Simulation summary

At the r²SCAN with HSE06 band edges level, a missing Ba atom (V_Ba) in BaC2Ca2F2O6 (No. 63) (remark: further charges may be stable) shows a number of singly occupied orbitals in the -1 charge state of 1 and a number of singly occupied orbitals in the -2 charge state of 0.00. At the r²SCAN with HSE06 band edges level, a Li interstitial (Li_i) in Li2O13Ti6 (No. 12) (at the allowed chemical potentials that minimize its formation energy) (remark: further charges may be stable) shows a defect formation energy at mid-gap of -1.01 eV.